Simulation summary

LaFeTeO6 (P-31c) by hybrid DFT (HSE06) → electronic permittivity 3.82, refractive index 1.95, birefringence 0.127, reflectance below the gap 0.104, electronic polarisability 14.2 Å³ per formula unit
Co-Pd-Pt compound Co3PdPt4 (Cmmm, orthorhombic) by DFT (r2SCAN) → mean Bader charge (Co) 0.64 e, mean Bader charge (Pd) -0.03 e, mean Bader charge (Pt) -0.47 e
α-Ta2C (P-3m1) by r²SCAN + SOC (remark: The undoped crystal's own electrons and holes change the coefficient by 10 μV/K or more up to 10²¹ per cm³ at 300 K, up to 10²¹ at 600 K and up to 10²¹ at 900 K, and the second set's often at heavier doping and lower temperature too. Those values, of which some even have their sign reversed, hang on the overlap, and on giving electrons and holes the same relaxation time. r2SCAN can close a real gap. HSE06 gives these bands no gap) → undoped conductivity over relaxation time (a, 300 K) 160 ×10¹⁸ per Ω m s, undoped conductivity over relaxation time (a, 600 K) 170 ×10¹⁸ per Ω m s, undoped conductivity over relaxation time (a, 900 K) 170 ×10¹⁸ per Ω m s, undoped conductivity over relaxation time (c, 300 K) 220 ×10¹⁸ per Ω m s, undoped conductivity over relaxation time (c, 600 K) 220 ×10¹⁸ per Ω m s, undoped conductivity over relaxation time (c, 900 K) 220 ×10¹⁸ per Ω m s
Ti-Zn-In compound TiZnIn2 (P4/mmm, tetragonal) by PET-OMat-S (machine-learned potential) → volume 19.1 Å³/atom